Calculated properties

Calculations on holes in tetragonal AlAuSe₂ [P4₂/m] with HSE06 + SOC yield a Seebeck coefficient at 600 K (doping 1e+18 per cm³) of 603 μV/K, a Seebeck coefficient at 600 K (doping 1e+19 per cm³) of 405 μV/K, a Seebeck coefficient at 600 K (doping 1e+20 per cm³) of 215 μV/K and a Seebeck coefficient at 600 K (doping 1e+21 per cm³) of 68 μV/K.

Calculations on Y2Te5 [Cmcm] with r2SCAN+rVV10 yield an absorption of a small sphere in water (400 to 700 nm) of 20 μm²/μm³ and an absorption of a small sphere in water (700 to 1350 nm) of 3.3 μm²/μm³.

With M06-SX, we obtain for rhombohedral ordered BaS₀.₅Te₀.₅ [R3̄m] (on the lattice of Pb2STe) a calculated smallest direct gap of 1.989 eV.

With DFT (PBEsol), we obtain for cubic NaClO₃ [P2₁3] a bulk modulus of 26 GPa. Experiment gives it a bulk modulus of 25.6 GPa (single crystal, 298 K, from single-crystal elastic constants).

With HSE06 hybrid DFT, we obtain for the Ag 3d5/2 XPS peak of 2H-AlAgO₂ a binding energy from the valence band top of 365.06 eV.

With SCAN, we obtain for L12 Pd₃La a formation energy of -0.82 eV per atom.

With r2SCAN+rVV10, we obtain for PrYbSe3 [Cmcm] (at 600 K) a lattice thermal conductivity of 1.1 W/(m K), an isotopically pure lattice thermal conductivity of 1.1 W/(m K), a lattice thermal conductivity in 100 nm grains of 0.90 W/(m K), a lattice thermal diffusivity of 0.67 mm²/s, an isochoric heat capacity of 1.56 MJ/(m³ K) and a heat capacity weighted anharmonic linewidth percent of frequency of 3.4.

Calculations on orthorhombic GaRh₅Ta₂ [Pbam] with r2SCAN meta-GGA yield a field gradient Vzz (Ta) of -5.33 ×10²¹ V/m², a field gradient's asymmetry (Ta) of 0.35, a quadrupole coupling size (Ta) of 409 MHz, a highest NQR line (Ta) of 86.5 MHz, a field gradient Vzz (Ga) of 4.30 ×10²¹ V/m² and a field gradient's asymmetry (Ga) of 0.21.

With r2SCAN meta-GGA, we obtain for trigonal MgSr₃Ge₂O₈ [P3̄m1] a volume of 13.5 Å³ per atom.

Calculations on tetragonal Ni₅Ti₃ [P4/mmm] with r2SCAN meta-GGA yield a shear modulus of 57.3 GPa, a Young's modulus of 156 GPa, a Poisson ratio of 0.36, a density of 7.28 g/cm³, a hydrostatic bulk modulus of 186 GPa and a universal anisotropy index of 3.4.

With r2SCAN meta-GGA, we obtain for ScRuSn [I4/mmm] a volume of 20.4 Å³ per atom.

Calculations on tantalum-site niobium (Nb_Ta) in CrB-type TaB (1 in 14) with HSE06 hybrid DFT yield a substitution energy of 0.00 eV.

Calculations on Co6Zn3Si2Ge [Cmmm] with rMS-RPBEl yield a density of states within about 0.4 eV of the Fermi level of 0.562 states/eV per atom and an energy of mixing from Co2ZnSi and Co2ZnGe in the P4/mmm structure of 9.888 meV/atom.

Calculations on orthorhombic WCo₂Si₆ [C222] with SevenNet-0 (machine-learned potential) yield a lowest optical phonon at the zone centre (negative if imaginary) of -116.7 cm⁻¹.

With r2SCAN meta-GGA, we obtain for tetragonal In₂AsSe [P4/mmm] an elastic constant (C11) of 115 GPa, an elastic constant (C12) of 49.2 GPa, an elastic constant (C13) of 34.2 GPa, an elastic constant (C33) of 139 GPa, an elastic constant (C44) of 33.7 GPa and an elastic constant (C66) of 43.7 GPa.

With rSCAN, we obtain for tetragonal CuCoY₂C [P4/mmm] a density of states within about 0.2 eV of the Fermi level of 0.360 states/eV per atom.

Calculations on BaZnIn2Al [I-4m2] with r2SCAN meta-GGA yield a states at the Fermi level of 0.36 per eV per atom.

Calculations on triclinic C₁₈H₄Cl₄As₄S₄ [P1̄] (+3% uniaxial strain along [001]) with HSE12s+SOC yield a calculated smallest direct gap of 1.524 eV.

Calculations on monoclinic TlAuI₄ [C2/m] (at 0.5 GPa) with PET-MAD-S 1.6 (machine-learned potential) yield a volume of 39.7 Å³ per atom.

Calculations on tetragonal PdPt₃ [I4/mmm] (+3% biaxial strain in the (001) plane, other dimensions held) with EAM (force field) (remark: without LO-TO splitting) yield a highest zone-center phonon of 160 cm⁻¹.

With r2SCAN meta-GGA, we obtain for monoclinic GaNa₃B₄O₉ [P2₁/m] an energy above hull of 0.0 meV/atom, a cohesive energy of 5.77 eV/atom and a density of 2.99 g/cm³.

With r2SCAN meta-GGA, we obtain for tetragonal CrV₂Ti [P4/mmm] a resistivity times mean free path along worst axis of 9.83 ×10⁻¹⁶ Ω m² and a spin polarisation of current of 32 %.

With r2SCAN meta-GGA, we obtain for L21 AlHfCu₂ (331) a surface energy of 2.01 J/m².

With HSE06 hybrid DFT, we obtain for Nb on Ti's site in SrMg3TiN4 [I41/a] (remark: further charges may be stable) a transition level above valence band (+1/0) of 3.18 eV, a transition level below conduction band (+1/0) of 0.41 eV, a transition level above valence band (0/-1) of 3.36 eV and a transition level below conduction band (0/-1) of 0.23 eV.